Al(111) (Fm-3m) deposited on PdHg(110) (P4/mmm); r2SCAN+rVV10; interfacial work of separation 2.33 J m⁻²; shortest nearest-neighbor distance across the interface 2.43 Å; work function difference (Al minus PdHg) -0.408 eV
Ca2RhN2 (space group I4/mmm); r2SCAN; volume-normalised absorption cross-section of a small spherical particle in water over 400–700 nm 25 μm²/μm³; volume-normalised absorption cross-section of a small spherical particle in water over 700–1350 nm 9.4 μm²/μm³
Rb2KUF6 (space group P21/c); r2SCAN+U; energy separation to the next valence band of the same spin 0.00 eV
CaNi5Ga2 (space group Immm); r2SCAN; ε1 at 633 nm -9.0; imaginary part of the dielectric constant at a wavelength of 633 nm 21
La2O3(0001) (P-3m1) deposited on KErS2(0001) (R-3m); r2SCAN+rVV10; interfacial work of separation 0.326 J m⁻²; shortest nearest-neighbor distance across the interface 2.91 Å; interface dipole 1.18 eV
HfN(100) contact to 1L-MoSSe (Se side down); r2SCAN+rVV10; energy per unit area to separate the interface into unrelaxed slabs 1.176 J m⁻²; vertical separation dz at the interface 2.928 Å; WF of the contact 2.241 eV; vacuum level shift on adding the 2D layer 2.515 eV
TlYTe2 (space group R3m); PET-OMat-S (machine-learned potential); lowest zone-center optical phonon frequency (negative if imaginary) 40.10 1/cm
Sr3Ta2O2N4 (space group I4/mmm); r2SCAN; electronic DOS at the Fermi energy 0.12 per eV per atom
ordered Hf0.5Zr0.5Bi2 (space group P2/m); r2SCAN+rVV10; Hf 5d PDOS at EF (states/eV/Hf atom) 0.53; Zr 4d PDOS at EF (states/eV/Zr atom) 0.57; Bi 6s PDOS at EF (states/eV/Bi atom) 0.013; Bi 6p PDOS at EF (states/eV/Bi atom) 0.23
Mg4InGa15 (space group P4/mmm); r2SCAN; In 5s PDOS at EF (states/eV/In atom) 0.11; In 5p PDOS at EF (states/eV/In atom) 0.19; Ga 4s PDOS at EF (states/eV/Ga atom) 0.10; Ga 4p PDOS at EF (states/eV/Ga atom) 0.26
MgRhAgIn (space group F-43m); r2SCAN; ⟨q_Bader⟩(Mg) 1.60 e; ⟨q_Bader⟩(Rh) -1.30 e; ⟨q_Bader⟩(Ag) -0.63 e; ⟨q_Bader⟩(In) 0.33 e
Ca12As5N2 (space group C2/m); r2SCAN+rVV10; electronic DOS at the Fermi energy 0.31 per eV per atom